| Formula | Space group | Functional | Result |
|---|---|---|---|
| monoclinic Ti2MoC2 | C2/m | r²SCAN | mean atomic volume 12 Å3/atom |
| DyGa | Cmcm | r²SCAN | incompressibility 74 GPa |
| cubic Sr3SnSeS3 | Pm-3m | r²SCAN | formation enthalpy -1.9 eV/atom |
| CaFeSi | P4/nmm | r²SCAN | modulus of elasticity in shear 43.7 GPa; Young's modulus E 106 GPa; Poisson's coefficient ν 0.22; density ρ 3.57 g/cm³; B 62.2 GPa; universal anisotropy index A^U 0.56 |